Formula & Symmetry & Case & Functional & Remark & Result \\
\hline
MnTc3O8 & C222 & (101) surface & r²SCAN & - & E$_{surf}$ 1.05 J m⁻² \\
P212121 KAs(010) on P-3m1 MgBr2(0001), fit 2 & - & - & r2SCAN+rVV10 & - & interfacial work of separation 0.105 J m⁻²; minimum distance across the interface d$_{min}$ 3.37 Å; dipole potential step across the interface 0.0130 eV \\
TaWIr$_{10}$ & C2/m & - & HSE06 & - & computed electronic band gap 0.00 eV \\
BaMoO$_{4}$ (barium molybdate(VI)) & P2$_{1}$/m & - & r²SCAN & - & elastic constant C$_{44}$ 7.3 GPa; elastic constant C$_{55}$ 13.2 GPa; elastic constant C$_{66}$ 35.7 GPa; elastic constant C$_{15}$ -6.0 GPa; elastic constant C$_{25}$ -5.8 GPa; elastic constant C$_{35}$ -19.8 GPa \\
HfOsCoGa & F$\bar{4}$3m & - & HSE06 & - & lowest optical phonon frequency at Γ (imaginary shown as negative) 185.4 cm-1 \\
InCrS$_{3}$ & P2$_{1}$/m & - & r2SCAN+rVV10 & - & hull distance 71 meV/atom; E$_{coh}$ 3.97 eV per atom; theoretical density 4.35 g/cm3 \\
YClIBr & C2 & - & HSE06+D3 & - & theoretical density 3.519 g/cm3; avg. NN distance r$_{NN}$ 2.774 Å; length of lattice vector a 7.343 Å; b lattice parameter 12.21 Å; c 7.229 Å; interaxial angle β in the conventional cell 105.4 ° \\
In3AsTe3 & Cm & - & r2SCAN + SOC & The undoped crystal's own electrons and holes change the coefficient by 10 μV/K or more up to 10¹⁸ per cm³ at 300 K, up to 10¹⁹ at 600 K and up to 10²⁰ at 900 K, and the second set's often at heavier doping and lower temperature too. Those values, of which some even have their sign reversed, hang on the gap, and on giving electrons and holes the same relaxation time. r2SCAN usually makes a gap too narrow. HSE06 gives these bands a gap of 0.37 eV & intrinsic S at T = 300 K (DOS scattering model) -170 μV/K; intrinsic S at T = 600 K (DOS scattering model) -99 μV/K; intrinsic S at T = 900 K (DOS scattering model) -79 μV/K \\